AlBN$_{2}$ (P3m1, #156) / PET-OMat-S (machine-learned potential) / cell volume V (Z = 1): 33.44 Å³
Y2RuPt3Ge4 (P-4m2) / r2SCAN / unit-cell volume: 181.0 Å³ / number of atoms in the cell: 10
PdTi2S4 (Fd-3m) / r2SCAN / unit cell volume: 1033 Å³ / number of formula units Z: 8
RuCoNiSi$_{6}$ (I4mm, #107) / PBE / unit cell volume (18 atoms): 247.3 Å³
TiCoIrPt (P4$_{2}$22, #93) / PBEsol / volume of the unit cell: 222.8 Å³ / number of formula units Z: 4
ZnSbAs (P4$_{1}$2$_{1}$2, #92) / r2SCAN / unit-cell volume (Z = 8): 652.3 Å³ / volume per atom: 27.18 Å³
CoFe (Cmmm, #65) / PBEsol / unit cell volume: 43.77 Å³ / number of formula units Z: 2
Rb3P11 (Pbcn) / r2SCAN+rVV10 / volume of the conventional unit cell: 1613 Å³ / number of atoms in the cell: 56